DFT results

## orthorhombic Ti6Co5Ir [Immm, #71]
r2SCAN meta-GGA results
volume: 14 Å³/atom

## orthorhombic HfVNb2N2 [Amm2, #38]
PBEsol+DMFT results
largest lasting moment of a d shell in the paramagnet: 0.310 μB
largest instantaneous moment of a d shell: 1.825 μB
mass enhancement of the quasiparticles: 1.216

## monoclinic Pd2Pt4Au [C2/m, #12]
r2SCAN meta-GGA results
bulk modulus: 227 GPa

## tetragonal HfSnO4 [P-421m, #113], neutral O vacancy (next to 1 Hf and 2 Sn), 24-site supercell
r2SCAN meta-GGA results
mean outward shift of the defect site's first shell of neighbours: -0.053 Å
largest shift of a host atom: 0.256 Å